Compound  Symmetry  Case  Method  Remark  Result
rhombohedral Mn2NiMoO6  R3, no. 146  -  optB88-vdW  doubtful  D(E) averaged from about 0.2 eV below to about 0.2 eV above EF 0.517 states/eV per atom; spin polarisation near the Fermi level -47.51 %; largest local spin magnetic moment μ_spin 3.857 Bohr magnetons
La2Ni5Zn2  R-3m  -  DFT (r2SCAN)  -  n(La 5d) per atom summed over filled states 2.7; occupied La 5d band center relative to the Fermi level -2.64 eV; n(La 4f) per atom summed over filled states 0.2; occupied La 4f band center relative to the Fermi level -1.80 eV; n(Ni 3d) per atom summed over filled states 8.9; occupied Ni 3d band center relative to the Fermi level -1.78 eV
tetragonal TiCu2Zn  P4/mmm, no. 123  -  DFT (r2SCAN)  -  n(Ti 3d) per atom summed over filled states 3.0; occupied Ti 3d band center relative to the Fermi level -1.68 eV; n(Cu 3d) per atom summed over filled states 9.7; occupied Cu 3d band center relative to the Fermi level -3.38 eV; n(Zn 3d) per atom summed over filled states 10; occupied Zn 3d band center relative to the Fermi level -7.63 eV
monoclinic Sr5Ag2F12  C2/m, no. 12  -  DFT (r2SCAN)  -  computed E_gap 3.17 eV
Be2TeSe  P-4m2  electrons  HSE06 + SOC  -  Seebeck coefficient (1e+18 cm⁻³ doping, 300 K) -360 uV/K; Seebeck coefficient (1e+19 cm⁻³ doping, 300 K) -176 uV/K; Seebeck coefficient (1e+20 cm⁻³ doping, 300 K) -67 uV/K
monoclinic CsMn4O8  C2/m, no. 12  -  r2SCAN+U  -  VB effective density of states at room temperature 1.4e+20 per cm³; VB1–VB2 splitting in the spin channel of the VBM 2.02 eV; magnitude of the VBM offset between spin channels 1.71 eV
cubic Ca3ZnN  Pm-3m, no. 221  point defect As(N), on 1 of 8 sublattice sites  MACE-MPA-0 (machine-learned potential)  -  substitution energy 0.75 eV
monoclinic Pb5Zr3Ti2O15  Cm, no. 8  -  hybrid DFT (HSE06)  -  computed minimum direct band gap 3.86 eV; computed SOC-corrected band gap 3.62 eV; computed minimum direct band gap with spin-orbit coupling 3.62 eV
W2GeSi3  P21/m  (001) surface, 7.9 Å film  DFT-PBEsol  -  D(E) averaged from about 0.2 eV below to about 0.2 eV above EF 0.465 states/eV per atom
monoclinic CrTi6S12  C2/m, no. 12  -  DFT (r2SCAN)  -  n(Cr 3d) per atom summed over filled states 4.8; occupied Cr 3d band center relative to the Fermi level -2.91 eV; n(Ti 3d) per atom summed over filled states 2.7; occupied Ti 3d band center relative to the Fermi level -3.54 eV; n(S 3p) per atom summed over filled states 4.6; occupied S 3p band center relative to the Fermi level -3.74 eV
cubic Rb2HgPdF6  Fm-3m, no. 225  -  hybrid DFT (HSE06)  -  computed E_gap 2.40 eV
NaTlMg2Cl8  P2/m  -  DFT (r2SCAN)  -  effective mass of holes in a direction inclined at 14° to [101] 2.5 m_0; effective mass of holes in a direction inclined at 11° to [10−1] 7.5 m_0; mh* (∥ b) 11 m_0